Within hybrid DFT (HSE06), Ra₂NdPtO₆ (space group Fm-3m) (remark: 4f moments left out) is found to have a largest absolute integrated magnetization in any Pt atomic sphere of 0.35 Bohr magnetons.

Within DFT (r2SCAN), Pr(SO₄)Cl (space group P2₁/c) is found to have a u_rms(Cl) along a at 298 K of 0.098 Å, a Cl rms displacement from equilibrium along b, ⟨u_b²⟩^(1/2), at 298 K of 0.102 Å, a square root of the c-axis mean-square displacement (MSD) of Cl at 298 K of 0.100 Å, a u_rms(O) along a at 298 K of 0.103 Å, an O rms displacement from equilibrium along b, ⟨u_b²⟩^(1/2), at 298 K of 0.109 Å and a square root of the c-axis mean-square displacement (MSD) of O at 298 K of 0.123 Å.

Within r2SCAN+rVV10, Sr₄BiTe₂Br (space group I4/mmm) is found to have a me* in the ab plane of 0.35 m_0 and an electron effective mass along c of 0.37 m_0.

Within hybrid DFT (HSE06), ZnTiN2 (space group I-42d) is found to have a calculated minimum vertical gap between the valence and conduction bands of 3.70 eV.